Calculated properties

Task: estimate the r2SCAN result for Zr2TiNi3PdAs4 [Pm].
Answer: volume of the conventional unit cell (Z = 1) 178.1 Å³ and volume per atom 16.19 Å³

Task: estimate the LDA result for rhombohedral perovskite lanthanum aluminate.
Answer: unit cell volume (hexagonal axes, 30 atoms) 316.6 Å³ and volume per atom 10.55 Å³

Q: What does PBEsol give for Ba2Ag4SnGe3 [Amm2]?
A: The volume of the unit cell is 461.6 Å³ and the number of formula units Z is 2.

Task: estimate the HSE06 result for CdZnS2 [Cm].
Answer: volume of the conventional unit cell (16 atoms) 360.9 Å³

Q: What does PBEsol give for L12 Rh3Ta?
A: The cell volume (Z = 1) is 56.89 Å³.

Task: estimate the rVV10 result for SnIn6Te10 [R-3m].
Answer: unit cell volume (hexagonal axes) 1658 Å³ and number of formula units Z 3

Task: estimate the PET-OMAD-S (machine-learned potential) result for HfSi6V2 [C222].
Answer: conventional cell volume (Z = 2) 245.1 Å³

Task: estimate the PBEsol result for ordered Hf0.5Ti0.5N [Cm].
Answer: volume of the unit cell 250.1 Å³ and number of atoms in the cell 24

Q: What does PET-MAD-S 1.6 (machine-learned potential) give for C15 MgZn2?
A: The unit cell volume (Z = 8) is 383.5 Å³.

Task: estimate the PET-OMat-S+D3(BJ) (machine-learned potential) result for GeN4Pb2Si [P3m1].
Answer: cell volume 125.1 Å³ and number of formula units Z 1

Q: What does r2SCAN+D3 give for rock-salt lead telluride [Fm-3m]?
A: The unit cell volume (8 atoms) is 273.8 Å³.

Q: What does CHGNet 0.3.0 (machine-learned potential) give for Ca6TaSO7 [F-43m]?
A: The unit-cell volume (Z = 4) is 996.1 Å³.

Q: What does MACE-MPA-0 (machine-learned potential) give for O6RuSn2Zr [R3m]?
A: The conventional cell volume (hexagonal axes) is 423.0 Å³ and the number of atoms in the cell is 30.

Task: estimate the r2SCAN result for H6MnNaTh [F-43m].
Answer: unit cell volume 339.5 Å³, number of atoms in the cell 36 and volume per atom 9.430 Å³

Q: What does HSE06 give for ordered Sc0.25Ga0.5Al0.25N [Ama2]?
A: The cell volume (32 atoms) is 379.2 Å³ and the volume per atom is 11.85 Å³.

Task: estimate the PET-OMat-S+D3(BJ) (machine-learned potential) result for Sc2Se3 [R-3m].
Answer: conventional cell volume (hexagonal axes, Z = 3) 351.8 Å³

Task: estimate the PBEsol result for CdNa2O4Sn [I-4].
Answer: unit cell volume 255.1 Å³ and number of formula units Z 2

Task: estimate the PBE result for Al9Ta2W [Fmmm].
Answer: volume of the conventional unit cell (48 atoms) 749.9 Å³ and volume per atom 15.62 Å³

Task: estimate the r2SCAN+SOC result for Ru6Si5W [Cmmm].
Answer: conventional cell volume (24 atoms) 310.1 Å³

Task: estimate the r2SCAN+U result for Cr4La3O16Y [P-4m2].
Answer: cell volume V (Z = 1) 348.5 Å³

Q: What does PET-OMat-S (machine-learned potential) give for β-mercury sulfide?
A: The unit-cell volume is 215.8 Å³, the number of formula units Z is 4 and the volume per atom is 26.98 Å³.

Q: What does r2SCAN give for NiPd8Au2 [P-1]?
A: The unit cell volume (11 atoms) is 166.4 Å³ and the volume per atom is 15.13 Å³.

Task: estimate the PBEsol result for SbSc3S4Te2 [Cm].
Answer: volume of the unit cell 623.4 Å³, number of atoms in the cell 20 and volume per atom 31.17 Å³

Q: What does r2SCAN+rVV10 give for C12H14BiBr5N2 [P2_1/c]?
A: The unit cell volume is 940.4 Å³ and the number of formula units Z is 2.